Computed values

Compound & Symmetry & Method & Remark & Result \\
\hline
NiRh$_2$O$_4$ & Fd$\bar{3}$m & SevenNet-l3i5 (machine-learned potential) & not the ground state & unit cell volume 639.5 Å³; number of formula units Z 8; volume per atom 11.42 Å³ \\
ordered Zr$_{0.75}$Ti$_{0.25}$NiGe & P$\bar{4}$3m & PBE0 & - & unit cell volume (12 atoms) 193.7 Å³; volume per atom 16.14 Å³ \\
YAg$_2$Si$_2$ & I4/mmm & r2SCAN meta-GGA & - & unit cell volume 183.7 Å³; number of formula units Z 2 \\
AlTi$_{15}$N$_{16}$ & Im$\bar{3}$m & r2SCAN meta-GGA & - & unit cell volume 602.2 Å³; number of formula units Z 2 \\